{"compound": "MgRhZn", "space_group": "I4/mmm", "system": "(001) surface, 6.8 Å film", "method": "PBEsol+DMFT", "electronic heat capacity coefficient [mJ/(mol K²)]": 2.430}
{"compound": "Cu3Au-type VPt3", "system": "+3% biaxial (001) strain at constant perpendicular cell length", "method": "PBEsol+DMFT", "electronic heat capacity coefficient [mJ/(mol K²)]": 46.16}